Simulation summary

Task: estimate the DFT-r2SCAN result for BaNb2O6 in Pbam.
Answer: heat capacity Cv at 50 K 33.3 J/(mol K), heat capacity Cv at 100 K 78.3 J/(mol K), heat capacity Cv at 200 K 142.2 J/(mol K), heat capacity Cv at 298 K 174.6 J/(mol K), heat capacity Cv at 600 K 208.8 J/(mol K) and heat capacity Cv at 1000 K 218.7 J/(mol K)

Task: estimate the DFT-r2SCAN result for VNi2Pt in I4/mmm.
Answer: E above hull 41 meV/atom, cohesive energy Ec 5.25 eV atom⁻¹, electronic DOS g(EF) 0.66 per eV per atom, unenhanced Sommerfeld coefficient γ 6.20 mJ/(mol K²), calculated density 12.32 g cm⁻³ and DFT+SOC formation energy -0.339 eV atom⁻¹